Computed values

formula; space group; system; functional; theoretical band-gap energy [eV]; expt.
fluorite cadmium difluoride; Fm-3m; (001) biaxial strain, ε = +0.8%; HSE06@PBE; 5.04; unstrained CdF2 (Fm-3m): band gap = 8.0 eV (approximate value)